Al3AsInP3 (P3m1), lattice fixed to that of GaAl3P3As
functional: GGA-PBEsol
elastic constant C33: 180.1 GPa
elastic constant C44: 29.41 GPa
Poisson's ratio (Hill): 0.331
speed of sound (longitudinal, polycrystalline): 6.416 km/s
aggregate shear-wave velocity VS: 3.224 km/s
Debye temperature derived from elastic moduli: 390.3 K